DFT results

Calculations on NaAgSnBr6 (space group P312) with r2SCAN+rVV10 yield an energy above hull of 37 meV/atom, a cohesive energy of 2.74 eV/atom, a density of 4.51 g/cm³ and a formation energy with spin-orbit coupling of -0.883 eV/atom.